{"compound": "C20H10F6", "space_group": "#15", "method": "r2SCAN+rVV10", "electron effective mass in a direction tilted 18 degrees from the a axis [m_0]": 1.9, "electron effective mass in a direction tilted 18 degrees from the perpendicular to the ab plane [m_0]": 21}
{"compound": "ScPaS3", "space_group": "#63", "method": "r2SCAN meta-GGA", "effective electron mass in the c direction [m_0]": 3.0, "me* along a [m_0]": 3.6, "electron effective mass along b [m_0]": 6.9}
{"compound": "Ba2LaInSe5", "space_group": "Cmc21", "method": "r2SCAN+rVV10", "me* along a [m_0]": 0.17, "effective electron mass in the c direction [m_0]": 0.28, "electron effective mass along b [m_0]": 0.53}
{"compound": "Rb3Tl3MnCl8", "space_group": "#166", "method": "r2SCAN+U+rVV10", "in-plane (ab) electron effective mass [m_0]": 1.5, "effective electron mass in the c direction [m_0]": 1.2}
{"compound": "C8H4N8", "space_group": "#4", "method": "r2SCAN+rVV10", "electron effective mass in a direction tilted 22 degrees from the a axis [m_0]": 9.9, "electron effective mass along b [m_0]": 11, "effective mass of electrons in the [101] direction [m_0]": 18}
{"compound": "AlI2Cl", "space_group": "#8", "method": "r2SCAN+rVV10", "electron effective mass along b [m_0]": 0.18, "electron effective mass along a direction 4° from [001] [m_0]": 3.6, "electron effective mass at 4° from the normal to the bc plane [m_0]": 8.8}
{"compound": "KCeON", "space_group": "R3m", "method": "r2SCAN meta-GGA", "in-plane (ab) electron effective mass [m_0]": 10}
{"compound": "FrFe2Se3", "space_group": "#63", "method": "r2SCAN+rVV10", "effective electron mass in the c direction [m_0]": 3.6, "electron effective mass along b [m_0]": 5.7, "me* along a [m_0]": 6.7}
{"compound": "Na5NbO5", "space_group": "#15", "method": "r2SCAN meta-GGA", "electron effective mass along b [m_0]": 0.52, "electron effective mass in a direction tilted 10 degrees from the perpendicular to the ab plane [m_0]": 0.60, "electron effective mass in a direction tilted 10 degrees from the a axis [m_0]": 0.63}
{"compound": "ordered RbLiTe0.5Se0.5", "space_group": "#99", "method": "r2SCAN+rVV10", "in-plane (ab) electron effective mass [m_0]": 0.32, "effective electron mass in the c direction [m_0]": 0.25}
{"compound": "Cs2HPO4·2H2O", "space_group": "P21/c", "method": "r2SCAN meta-GGA", "me* (2° from [10−1]) [m_0]": 0.43, "me* (6° from [101]) [m_0]": 0.47, "electron effective mass along b [m_0]": 0.50}
{"compound": "TlBS3", "space_group": "#9", "method": "r2SCAN meta-GGA", "electron effective mass in a direction tilted 10 degrees from the perpendicular to the ab plane [m_0]": 0.37, "electron effective mass along b [m_0]": 0.47, "electron effective mass in a direction tilted 10 degrees from the a axis [m_0]": 1.0}
{"compound": "Ba5InSe6", "space_group": "#12", "method": "r2SCAN+rVV10", "electron effective mass along a direction 14° from [001] [m_0]": 6.0, "electron effective mass at 14° from the normal to the bc plane [m_0]": 8.1, "electron effective mass along b [m_0]": 13}
{"compound": "C32H16Cl2N8Sn", "space_group": "#2", "method": "r2SCAN+rVV10", "electron effective mass me* (19° off the b-axis) [m_0]": 1.2, "electron effective mass in a direction tilted 19 degrees from the perpendicular to the ab plane [m_0]": 2.5, "electron effective mass at 8° from the normal to the bc plane [m_0]": 20}
{"compound": "CuCrZrS4", "space_group": "Cm", "method": "r2SCAN meta-GGA", "electron effective mass along b [m_0]": 0.29, "electron effective mass in a direction tilted 22 degrees from the perpendicular to the ab plane [m_0]": 1.3, "me* (9° from [10−1]) [m_0]": 12}
{"compound": "K2PbGeBr6", "space_group": "#146", "method": "r2SCAN+rVV10", "in-plane (ab) electron effective mass [m_0]": 0.64, "effective electron mass in the c direction [m_0]": 0.52}